Simulation summary

crystal, space group, method, remark, result
Li3GaN2, Ia-3, PET-OMat-S (machine-learned potential), -, volume of the unit cell 899.6 Å³; number of atoms in the cell 96
ZrKPBr2, "P-6m2, no. 187", PET-MAD-S 1.6 (machine-learned potential), -, volume of the unit cell (Z = 1) 157.1 Å³; volume per atom 31.41 Å³
C5H5BBrNO2, P21/c, r2SCAN+rVV10, -, volume of the unit cell (Z = 4) 660.0 Å³
sodium germanate (Na2GeO3), "Cmc21, no. 36", GGA-PBEsol, -, volume of the unit cell (Z = 4) 333.9 Å³
RuW2TiN4, "P-3m1, no. 164", r2SCAN-L, -, volume of the unit cell 80.86 Å³; number of atoms in the cell 8
Al6ZnMn2Sb6Te3, "P31m, no. 157", r2SCAN+rVV10, -, volume of the unit cell (Z = 1) 529.9 Å³
LuRh2Sn, I4/mmm, r²SCAN, -, volume of the unit cell 138.8 Å³; number of atoms in the cell 8; volume per atom 17.35 Å³
Pd2TiSc, "P4/mmm, no. 123", GGA-PBEsol, -, volume of the unit cell 65.74 Å³; number of formula units Z 1
CoTeSeCl2, Cm, r2SCAN+rVV10, -, volume of the unit cell 922.8 Å³; number of atoms in the cell 40
TaGe, "F-43m, no. 216", r²SCAN, -, volume of the unit cell (Z = 4) 196.5 Å³
AuCo2Hf2, "P4/mbm, no. 127", GGA-PBEsol, -, volume of the unit cell (Z = 2) 153.5 Å³
RhSi3P2, P1, r²SCAN, -, volume of the unit cell (12 atoms) 199.3 Å³
YPtGe3, Cmmm, r²SCAN, -, volume of the unit cell 394.8 Å³; number of formula units Z 4
Ni3La2Ge, "P-6m2, no. 187", HISS+SOC, -, volume of the unit cell 120.2 Å³; number of formula units Z 1; volume per atom 20.04 Å³
lithium hexafluorophosphate (LiPF6), "R-3, no. 148", PET-OMAD-S (machine-learned potential), -, volume of the unit cell (hexagonal axes) 272.3 Å³; number of formula units Z 3
AlBaPO3F2, "P-62c, no. 190", SevenNet-l3i5 (machine-learned potential), doubtful: it relaxed to a cell whose proportions differ from the given one's by over 8%, volume of the unit cell (16 atoms) 234.2 Å³
LaSb2O, "Pmn21, no. 31", r²SCAN, -, volume of the unit cell 209.4 Å³; number of formula units Z 2
Mg2CoZn3, R-3m, PET-OMat-S (machine-learned potential), -, volume of the unit cell (hexagonal axes) 277.1 Å³; number of formula units Z 3; volume per atom 15.40 Å³
Ta3SiGe4, "P-43m, no. 215", GGA-PBEsol, -, volume of the unit cell 191.1 Å³; number of formula units Z 1
Rh4CuNiAl6, C2/m, r2SCAN+rVV10, -, volume of the unit cell (24 atoms) 309.8 Å³; volume per atom 12.91 Å³
lithium hexafluorozirconate (Li2ZrF6), "P-31m, no. 162", GGA-PBEsol, -, volume of the unit cell 99.31 Å³; number of formula units Z 1; volume per atom 11.03 Å³
Ag2LaSi2, "I4/mmm, no. 139", r²SCAN, -, volume of the unit cell 197.8 Å³; number of atoms in the cell 10
Ni2Mn3Cr, "Amm2, no. 38", MACE-MPA-0 (machine-learned potential), -, volume of the unit cell 138.1 Å³; number of atoms in the cell 12
potassium thioantimonate (K3SbS4), "Cmc21, no. 36", r²SCAN, -, volume of the unit cell (32 atoms) 942.4 Å³